Calculations on the CoBaF₅ (001) surface in P2₁2₁2₁, orthorhombic (2 F termination above BaF, from the bulk band edges) with r²SCAN+U yield a surface EA of 4.66 eV.
With r²SCAN+U+rVV10, we obtain for Mn₃Tl₄Cl₁₀ in I4/mmm, tetragonal a hole effective mass in the ab plane of 8.2 m₀ and an effective hole mass along the crystallographic c axis of 3.6 m₀.
Calculations on SnAg₄P₁₀ in R3m, rhombohedral (for T = 300 K) with r2SCAN yield a frequency ω at which the normalized cumulative κ_L of 100 nm grains reaches 50% of 46 cm^-1 and a frequency ω at which the normalized cumulative κ_L of 100 nm grains reaches 90% of 144 cm^-1.
Calculations on C₄H₁₂BKO₁₂Sr in P1, triclinic with r²SCAN+rVV10 yield an electron DOS mass m_de of 5.3 m₀, a CB effective density of states at 300 K of 3.1e+20 per cm³, an energy distance from the lowest conduction band to the next of 0.52 eV, a m_h* of 11 m₀, a m_dh* of 10 m₀ and a VB effective density of states at 300 K of 8.5e+20 per cm³.
Calculations on MgCd2ZnS3O in Pm with MACE-MPA-0 (machine-learned potential) yield an enthalpy of formation of -1.02 eV per atom.
Calculations on holes in LiInO2 in I41/amd with HSE06+SOC yield a maximum PF/τ at 300 K of 24 ×10¹⁰ W/(m K² s), a maximum PF/τ at 600 K of 55 ×10¹⁰ W/(m K² s) and a maximum PF/τ at 900 K of 89 ×10¹⁰ W/(m K² s).
With r²SCAN with HSE06 band edges, we obtain for Cr on Sn's site in TiSnO4 in I41md (in the growth that favours it most) an energy of formation for net charge +2 with the electron chemical potential at the VBM of -1.74 eV, an energy of formation for net charge +1 with the electron chemical potential at the VBM of -0.84 eV, an energy of formation for net charge 0 with the electron chemical potential at the VBM of 0.32 eV and an energy of formation for net charge -1 with the electron chemical potential at the VBM of 1.98 eV.
Calculations on V2SiO4 in Fd-3m with Boltzmann equation in r²SCAN+U (remark: without scattering by spins) yield a κ_lat anisotropy ratio (max/min) at 300 K from BTE calculations using r2SCAN with a Hubbard U correction of 1.00, a smallest principal value of the lattice thermal conductivity tensor at 300 K from the Boltzmann transport equation with r²SCAN+U of 39.59 W m⁻¹ K⁻¹ and an isotropically averaged lattice contribution to the thermal conductivity at 300 K (DFT+U, r2SCAN functional) of 39.59 W m⁻¹ K⁻¹.
With r²SCAN+rVV10, we obtain for CdSnSbAs in Cc (at 600 K) a κ_L of 2.2 W m⁻¹ K⁻¹, a k_L (no isotope scattering) of 2.2 W m⁻¹ K⁻¹, a phonon thermal conductivity for a grain size of 100 nm of 1.3 W m⁻¹ K⁻¹, a phonon thermal diffusivity D_ph of 1.7 mm²/s, an isochoric heat capacity per unit volume of 1.32 MJ/(m³ K) and a specific-heat-weighted anharmonic phonon linewidth in percent of frequency of 4.3.
With r2SCAN, we obtain for Sn₈NiSr₂ in P4/mmm, tetragonal an unscreened Drude plasma energy of 4.11 eV, a lowest of the three principal unscreened plasma energies of 4.03 eV, a lowest plasmon energy of 13.15 eV, a −ε′/ε″ (633 nm) of 0.98, a total solar absorptance of an opaque surface of 23 % and a luminous transmittance T_lum for a 10 nm thin film of 19 %.
Calculations on the BeY₆Se₅ (131) surface in C2/m, monoclinic with r2SCAN yield a surface energy γ of 0.70 J m-2.
Calculations on AlCo₄Hf in F4̄3m, cubic with r2SCAN yield a density of states at the Fermi level of 1.07 per eV per atom.